DFT-r2SCAN run on Au6In2Sn [C2/m] finished: D(E_F) = 0.29 per eV per atom
DFT-r2SCAN run on AuInGa [F-43m] finished: D(E_F) = 0.30 per eV per atom